Calculated properties

orthorhombic FeCmO3 [Pnma] by r2SCAN+U => calculated least direct gap 2.57 eV